Simulation summary

Y2CoSb (space group #11) was studied in r2SCAN meta-GGA, where its stiffness coefficient c46 equals 6.8 GPa. Au3GaAl2 (space group #11) was studied in r2SCAN meta-GGA, where its imaginary dielectric function ε2 (interband only) at 0.5 eV equals 65, its imaginary dielectric function ε2 (interband only) at 0.75 eV equals 50, its imaginary dielectric function ε2 (interband only) at 1 eV equals 45, its imaginary dielectric function ε2 (interband only) at 1.25 eV equals 32, its imaginary dielectric function ε2 (interband only) at 1.5 eV equals 29 and its imaginary dielectric function ε2 (interband only) at 2 eV equals 26. AgZn2Al3 (space group #36) was studied in r2SCAN meta-GGA, where its worst-axis resistivity scaling figure of merit ρ0 × λ equals 26.1 ×10⁻¹⁶ Ω m². Within r2SCAN meta-GGA, Na2NdHoO4 (space group #119) is found to have a distance between the nearest holmium and oxygen atoms of 2.25 Å, a distance between the nearest sodium and oxygen atoms of 2.34 Å and a distance between the nearest neodymium and oxygen atoms of 2.36 Å. Within r²SCAN+rVV10, Sr8NiPd2 (space group #12) is found to have a ρ_calc of 3.58 g cm⁻³. Within r2SCAN meta-GGA, Pb4GdSb3O13 (space group #160) is found to have a number of electrons in occupied 6s states per Pb atom of 1.8, a barycentre of the filled part of the Pb 6s band referenced to the valence band edge Ev of -5.51 eV, a number of electrons in occupied 6p states per Pb atom of 1.0, a barycentre of the filled part of the Pb 6p band referenced to the valence band edge Ev of -2.91 eV, a number of electrons in occupied 5d states per Gd atom of 1.2 and a barycentre of the filled part of the Gd 5d band referenced to the valence band edge Ev of -3.05 eV. Within PBEsol, with HSE06's band energies, chalcopyrite CuBSe2 (space group I-42d) is found to have a percentage of hole resistivity due to acoustic phonon scattering (rounded to the nearest 5%) of 5 %, a hole transport relaxation time τh of 210 fs, a μp ∥ c (uniaxial crystal) of 990 cm² V⁻¹ s⁻¹, a μp along the axis of maximum hole mobility, from full matrix elements of 990 cm² V⁻¹ s⁻¹, an abs(S) at nh = 10¹⁸ cm⁻³ (same model) of 360 μV K⁻¹ and a hole DOS effective mass from the HSE06 band structure of 0.58 m_0. YbU(BO3)2 (space group #148) was studied in r²SCAN+U, where its optical absorption per unit volume of a small spherical particle in water between 400 and 700 nm equals 0.70 μm²/μm³ and its optical absorption per unit volume of a small spherical particle in water between 700 and 1350 nm equals 0.12 μm²/μm³. Na2CuBr4 (space group C2/m) was studied in r²SCAN+rVV10, where its calculated minimum direct energy gap equals 1.05 eV. Zn incorporated on the Ga sublattice (ZnGa) in alpha-gallium(III) oxide (in the growth that favours it most) was studied in r²SCAN with HSE06 band edges, where its defect formation energy of the 0 charge state for EF at the valence band edge equals 2.21 eV and its defect formation energy of the -1 charge state for EF at the valence band edge equals 3.65 eV. Within PBEsol with spin–orbit coupling, W2C (space group Pbcn) is found to have a superconducting gap parameter Δ of 0.87 meV, a relative spread of the superconducting gap of 24 %, a London penetration length of 60 nm, a superconducting coherence length of 57 nm, a phonon-enhanced Sommerfeld coefficient of 6.4 mJ/(K² mol of formula units) and a N_↑(EF) + N_↓(EF) of 0.53 per eV per atom. Within RPA+ on r²SCAN's orbitals, O vacancy diffusion in scandia (bixbyite, doubly positive) (remark: not checked against measurements) is found to have a migration barrier for the shortest hop (2.73 Å) of 1.01 eV. Ni2RhSe4 (space group P-1) was studied in r2SCAN meta-GGA, where its nickel electric field gradient (Vzz) equals -5.43 ×10²¹ V/m², its nickel electric field gradient (EFG) asymmetry parameter equals 0.62, its Ni quadrupolar coupling constant CQ (absolute value) equals 21.3 MHz, its Ni NQR frequency ν_NQR (highest line) equals 11.3 MHz, its rhodium electric field gradient (Vzz) equals -2.73 ×10²¹ V/m² and its rhodium electric field gradient (EFG) asymmetry parameter equals 0.35. YNiSb (space group F-43m) (at 600 K) was studied in r2SCAN meta-GGA, where its phononic part of the thermal conductivity equals 4.2 W/(m K), its lattice contribution to thermal conductivity in the isotopically pure limit equals 4.2 W/(m K), its lattice thermal conductivity at a grain size of 100 nm equals 3.5 W/(m K), its phonon thermal diffusivity equals 2.2 mm²/s, its isochoric heat capacity Cv equals 1.94 MJ/(m³ K) and its heat-capacity-weighted anharmonic linewidth (% of frequency) equals 1.8. Ba4Sr3 (space group P6/mmm) was studied in r2SCAN meta-GGA, where its formation energy from the elements equals 0.01 eV per atom. Within r²SCAN+rVV10, BaSmCl5 (space group #15) is found to have a distance between the nearest samarium and chlorine atoms of 2.76 Å and a distance between the nearest barium and chlorine atoms of 3.17 Å.